{"compound": "AgCuF3", "space_group": "P-1", "method": "r2SCAN+U", "net magnetic moment [μB/atom]": 0.0}
{"compound": "PtBe", "space_group": "Pm-3m", "method": "r2SCAN", "states at the Fermi level per eV per atom of its element (Pt 5d)": 0.50}
{"compound": "Bi2GeO5", "space_group": "Cmc21", "system": "+1.5% biaxial strain in the (100) plane, other dimensions held", "method": "r2SCAN", "lowest optical phonon at the zone centre (negative if imaginary) [cm⁻¹]": 56.26, "mean electronic relative permittivity": 4.752, "long-wavelength refractive index (mean over directions)": 2.180}
{"compound": "Rh4Pd2Sn2B", "space_group": "I4/mmm", "method": "r2SCAN", "interband ε2 (3 eV)": 14, "interband ε2 (5 eV)": 8.7}